DFT results

Compound & Symmetry & System & Method & DOS near E$_{F}$ (about ±0.4 eV) [states/eV per atom] & Spin polarization around the Fermi energy [%] & net spin magnetic moment per cell [μB] & max. atomic spin moment m$_{s}$ [μB] \\
\hline
Al$_{8}$Fe$_{4}$Zr & I4/mmm, No. 139 & neutral zirconium-on-iron antisite defect, supercell of 26 atoms & HSE06 hybrid DFT & 0.321 & -10.05 & 12.52 & 2.452 \\